vdW-DF predicts that a neutral tin-on-niobium antisite defect in Nb1 S6 Sn2 [R-3, No. 148] (36-atom supercell, elemental reference states) (remark: doubtful: it includes the strain energy of another functional's geometry) has an E_f of 2.47 eV.
PBEsol gives neutral lithium at an interstitial site in O4 U1 Y1 [I4_1/amd, No. 141] (24-atom supercell, elemental reference states) an E_f of 0.38 eV.
BEEF-vdW predicts that a neutral selenium-site vacancy (site 1 of 3) in S1 Sb2 Se1 Te1 [P1, No. 1] (30-atom supercell, elemental reference states) (remark: doubtful: it includes the strain energy of another functional's geometry) has an E_f of 1.05 eV.
r2SCAN gives a neutral silver-site vacancy in Ag2 Ge1 Hg1 S4 [I-42m, No. 121] (Ag-rich regime) an E_f of 0.76 eV.
r2SCAN gives a neutral oxygen-site vacancy in perovskite HoGaO3 (O-rich regime) an E_f of 5.94 eV.
r2SCAN+rVV10 gives a neutral phosphorus-site vacancy in Cu1 P10 [P-1, No. 2] (2i site at (0.05, 0.32, 0.92), P-rich conditions) an E_f of 1.27 eV.
PBEsol predicts that a neutral nitrogen-site vacancy in Ba3 N1 Sn1 [P6_3/mmc, No. 194] (30-atom supercell, elemental reference states) has an E_f of 0.36 eV.
MACE-MPA-0 (machine-learned potential) predicts that a neutral Nb-on-Ru antisite in NbRuPt2 [P4/mmm] (32-atom cell, from the pure elements) has an E_f of -0.09 eV.